According to r2SCAN, FePd6Au3 in P21/m has an iron 3d density of states at the Fermi energy per eV per iron atom of 0.59, a palladium 4d density of states at the Fermi energy per eV per palladium atom of 0.52 and a gold 5d density of states at the Fermi energy per eV per gold atom of 0.17. At the r2SCAN level, Sc3PdPt2Ga3 in P-62m shows a scandium 3d density of states at the Fermi energy per eV per scandium atom of 0.77, a palladium 4d density of states at the Fermi energy per eV per palladium atom of 0.20, a platinum 5d density of states at the Fermi energy per eV per platinum atom of 0.17, a gallium 4s density of states at the Fermi energy per eV per gallium atom of 0.024 and a gallium 4p density of states at the Fermi energy per eV per gallium atom of 0.59.